DFT results

Within r2SCAN with HSE06 band edges, PdSi on InGaAs2(110) (remark: this method failed a lab check: a barrier's change between two contacts on one III–V crystal; this method failed a lab check: a barrier's change between two nitrides or other such compounds on Si or Ge) is found to have an electron barrier height of -0.0209 eV and a hole barrier height of 0.540 eV.
Within r2SCAN+rVV10 with HSE06 band edges, Pm-3m TiTc(100) on P42/mmc PtS(101) (remark: this method failed a lab check: a barrier's change between two metals on one substrate) is found to have an electron barrier height of 1.00 eV and a hole barrier height of 0.57 eV.
Im-3m Ta(110) on I4/mmm Ba2ZnN2(110) was studied in r2SCAN+rVV10 with HSE06 band edges (remark: this method failed a lab check: a barrier's change between two metals on one substrate), where its electron barrier height equals -0.119 eV and its hole barrier height equals 1.30 eV.
Sb(0001) on a B2O3(01−11) substrate was studied in r2SCAN+rVV10 with HSE06 band edges, where its electron barrier height equals 3.31 eV.
a P-3m1 Ag2F(10-10) contact on I4/mmm Tb2O2Te(103) was studied in r2SCAN+rVV10 with HSE06 band edges (remark: this method failed a lab check: a barrier's change between two metals on one substrate; 4f levels left out), where its electron barrier height equals 1.66 eV and its hole barrier height equals 0.0998 eV.
TiC(111)/4H-SiC(0001) interface with Pt substituted for Ti (3.05×10¹⁴ per cm²) was studied in HSE06 (remark: the cell has a built-in field; a lone dopant may differ; an idealized interface; the same calculation in r2SCAN failed its lab check on Si and Ge), where its n-type SBH equals 0.80 eV and its Schottky barrier height for holes equals 2.34 eV.
C2/m Ni3Sn4(001) on Cmce FeSi2(110) was studied in r2SCAN+rVV10 with HSE06 band edges (remark: this method failed a lab check: a barrier's change between two metals on one substrate), where its electron barrier height equals 1.05 eV and its hole barrier height equals 0.574 eV.
MoSe2 monolayer supported on Ag(110) was studied in r2SCAN+rVV10 with HSE06 band edges (remark: this method failed a lab check: a barrier's change between two contacts, against spectra), where its electron barrier height equals 0.436 eV and its hole barrier height equals 1.37 eV.
a P63/mmc AlTi4N3(0001) contact on F-43m InAs(110), lattice match 3 was studied in r2SCAN+rVV10 with HSE06 band edges (remark: this method failed a lab check: a barrier's change between two metals on one substrate), where its electron barrier height equals -0.603 eV and its hole barrier height equals 0.894 eV.
Within r2SCAN with hybrid band edges, the a-Si0.7Al0.3O0.74N0.74/MoS2 monolayer insulator-semiconductor interface (remark: a learned potential made the glass; this method failed its lab check) is found to have a conduction band offset (CBO, barrier for electrons) of 2.565 eV.
LaZn5 on GaN(0001) was studied in r2SCAN with HSE06 band edges (remark: this method failed its lab check), where its electron barrier height equals 0.80 eV and its hole barrier height equals 2.35 eV.
VNi2 on 3C-SiC(001) was studied in r2SCAN with HSE06 band edges (remark: this method failed its lab check), where its electron barrier height equals 0.49 eV and its hole barrier height equals 1.73 eV.
Within r2SCAN+rVV10 with HSE06 band edges, a R-3m Sb(0001) contact on Pm-3m SrTiO3(110) (remark: this method failed a lab check: a barrier's change between two metals on one substrate) is found to have an electron barrier height of 0.59 eV and a hole barrier height of 2.75 eV.
interfacial C_Si in the C49-TiSi2(010)/Si(001) contact (1.69×10¹⁴ per cm²) was studied in HSE06 (remark: another sort of site lies lower; a lone dopant may differ; an idealized interface; the same calculation in r2SCAN failed its lab check), where its n-type SBH equals 0.58 eV and its Schottky barrier height for holes equals 0.57 eV.
Within r2SCAN+rVV10 with HSE06 band edges, a Fm-3m HoAs(100) contact on I4mm BaSrTi2O6(110) [perovskite (100)] (remark: this method failed a lab check: a barrier's change between two metals on one substrate; 4f levels left out) is found to have an electron barrier height of 0.174 eV and a hole barrier height of 3.13 eV.
Within r2SCAN with HSE06 band edges, ScCo on InP(110) (remark: this method failed its lab check) is found to have an electron barrier height of 0.15 eV and a hole barrier height of 1.18 eV.